Calculated properties

C2H5O3Re (space group P21/c) by r²SCAN+rVV10 -> elastic constant C$_{11}$ 23.3 GPa, elastic constant C$_{12}$ 7.1 GPa, elastic constant C$_{13}$ 11.3 GPa, elastic constant C$_{22}$ 20.2 GPa, elastic constant C$_{23}$ 8.7 GPa, elastic constant C$_{33}$ 25.7 GPa
Pd$_2$O$_3$ (palladium(III) oxide) (space group #65) by DFT-r2SCAN -> elastic constant C$_{11}$ 269 GPa, elastic constant C$_{12}$ 152 GPa, elastic constant C$_{13}$ 122 GPa, elastic constant C$_{22}$ 344 GPa, elastic constant C$_{23}$ 159 GPa, elastic constant C$_{33}$ 307 GPa
CuFePd$_4$ (space group #65) by DFT-r2SCAN -> elastic constant C$_{44}$ 93.2 GPa, elastic constant C$_{55}$ 80.5 GPa, elastic constant C$_{66}$ 91.6 GPa
SrRuO$_3$ (SRO) (space group #12) by DFT-r2SCAN -> elastic constant C$_{11}$ 195 GPa, elastic constant C$_{12}$ 64.9 GPa, elastic constant C$_{13}$ 103 GPa, elastic constant C$_{22}$ 318 GPa, elastic constant C$_{23}$ 62.1 GPa, elastic constant C$_{33}$ 225 GPa
CuFO$_3$V (space group #2) by DFT-r2SCAN -> elastic constant C$_{45}$ -15.6 GPa, elastic constant C$_{46}$ 1.8 GPa, elastic constant C$_{56}$ -1.9 GPa
Au$_2$Ge$_2$La (space group #139) by DFT-r2SCAN -> elastic constant C$_{11}$ 155 GPa, elastic constant C$_{12}$ 52.2 GPa, elastic constant C$_{13}$ 84.4 GPa, elastic constant C$_{33}$ 152 GPa, elastic constant C$_{44}$ 46.1 GPa, elastic constant C$_{66}$ 24.1 GPa
GeLaRh$_2$ (space group #63) by DFT-r2SCAN -> elastic constant C$_{11}$ 180 GPa, elastic constant C$_{12}$ 108 GPa, elastic constant C$_{13}$ 96.2 GPa, elastic constant C$_{22}$ 180 GPa, elastic constant C$_{23}$ 124 GPa, elastic constant C$_{33}$ 187 GPa
Mg$_2$PdZn$_6$ (space group #12) by DFT-r2SCAN -> elastic constant C$_{11}$ 135 GPa, elastic constant C$_{12}$ 57.5 GPa, elastic constant C$_{13}$ 47.1 GPa, elastic constant C$_{22}$ 124 GPa, elastic constant C$_{23}$ 58.8 GPa, elastic constant C$_{33}$ 141 GPa